trigonal HgAsO3 (P-31m) was studied in r²SCAN+rVV10, where its unit cell volume (Z = 2) equals 155.5 Å³ and its volume per atom equals 15.55 Å³.
Within PBEsol, CoRh2 (Fm-3m) is found to have a unit cell volume (Z = 4) of 175.2 Å³ and a volume per atom of 14.60 Å³.
cubic CoFe (Pm-3m) was studied in PET-OMat-S (machine-learned potential), where its unit cell volume equals 22.96 Å³, its number of formula units Z equals 1 and its volume per atom equals 11.48 Å³.
Within PBEsol, InVO4 (Cmcm) is found to have a unit cell volume (24 atoms) of 325.7 Å³.